r2SCAN, harmonic, at constant volume run on monoclinic strontium metaniobate (SrNb2O6) finished: Cv (r2SCAN, harmonic, T = 298 K) = 171.9 J/(mol K) [measured: heat capacity 170.2 J/(mol K) (298.15 K)]
r²SCAN run on NiY2La (No. 63) finished: energy above the convex hull = 38 meV/atom, E_coh per atom = 4.36 eV/atom, total density of states (TDOS) at EF = 0.95 per eV per atom, γ_band = 8.96 mJ/(mol K²), density = 5.50 g/cm³
r²SCAN run on Sn6NiBa2 (No. 164) finished: energy above the convex hull = 40 meV/atom, E_coh per atom = 3.61 eV/atom, total density of states (TDOS) at EF = 0.38 per eV per atom, γ_band = 8.01 mJ/(mol K²), density = 6.60 g/cm³, ΔEf with SOC = -0.471 eV/atom
PBEsol+DMFT run on WV (No. 67) finished: electronic specific-heat coefficient γ = 4.482 mJ/(mol K²)
GGA-PBEsol run on Zr3C2N (No. 139) finished: minimum optical phonon frequency ω_min at the Γ point (imaginary modes negative) = 185.4 cm⁻¹, mean linear expansion coefficient α at 300 K = 5.596 ppm/K, thermodynamic Grüneisen parameter γth at 300 K = 1.628, isobaric heat capacity Cp at T = 300 K = 115.98 J/(mol K), entropy at 298.15 K = 105.00 J/(mol K)
PBEsol+DMFT run on molybdenum mononitride (MoN) (No. 194), -0.5% uniaxial deformation along [0001] finished: electronic specific-heat coefficient γ = 1.864 mJ/(mol K²)
r²SCAN run on Mn4AsP3 (Pmm2) finished: energy above the convex hull = 28 meV/atom, E_coh per atom = 3.75 eV/atom, total density of states (TDOS) at EF = 0.44 per eV per atom, γ_band = 8.24 mJ/(mol K²), density = 5.36 g/cm³
r2SCAN+rVV10 run on Y4SbAs2P (P2/m) finished: energy above the convex hull = 42 meV/atom, E_coh per atom = 5.43 eV/atom, total density of states (TDOS) at EF = 0.09 per eV per atom, γ_band = 1.60 mJ/(mol K²), density = 5.41 g/cm³, ΔEf with SOC = -1.697 eV/atom
PBEsol+DMFT run on HfTiAsSb (P63mc) finished: electronic specific-heat coefficient γ = 8.196 mJ/(mol K²)
r²SCAN run on CuIr2Sc3 (No. 65) finished: energy above the convex hull = 14 meV/atom, E_coh per atom = 5.89 eV/atom, total density of states (TDOS) at EF = 0.51 per eV per atom, γ_band = 7.20 mJ/(mol K²), density = 9.66 g/cm³, ΔEf with SOC = -0.843 eV/atom
r²SCAN run on Y4C2TeSe (No. 187) finished: energy above the convex hull = 10 meV/atom, E_coh per atom = 5.80 eV/atom, total density of states (TDOS) at EF = 0.10 per eV per atom, γ_band = 1.92 mJ/(mol K²), density = 5.69 g/cm³, ΔEf with SOC = -1.239 eV/atom
r²SCAN run on Au4ScSi2 (No. 65) finished: energy above the convex hull = 80 meV/atom, E_coh per atom = 4.20 eV/atom, total density of states (TDOS) at EF = 0.30 per eV per atom, γ_band = 4.97 mJ/(mol K²), density = 11.97 g/cm³, ΔEf with SOC = -0.354 eV/atom
PBEsol+DMFT run on AgNbHfMg (No. 99) finished: electronic specific-heat coefficient γ = 6.756 mJ/(mol K²)
PET-MAD, harmonic, on a structure that the potential relaxed and DFT didn't run on Rh2ZrS5 (Cmcm) finished: upper-to-lower edge frequency ratio of the lowest phonon band gap (machine-learning potential, 1 if no gap) = 1.03, zero-point energy from a machine-learned potential = 42.1 meV/atom, MLIP vibrational entropy S_vib at 298 K = 213.6 J/(mol K)
r²SCAN run on Rh4InGa3 (I4/mmm) finished: energy above the convex hull = 45 meV/atom, E_coh per atom = 4.72 eV/atom, total density of states (TDOS) at EF = 0.34 per eV per atom, γ_band = 6.40 mJ/(mol K²), density = 10.68 g/cm³
r2SCAN, harmonic run on ZrBaN2 (No. 129) finished: upper-to-lower edge frequency ratio of the lowest phonon band gap (r2SCAN, 1 if no gap) = 1, DFT-r2SCAN zero point energy = 53.8 meV/atom, phonon entropy at 298 K calculated with r2SCAN = 103.6 J/(mol K)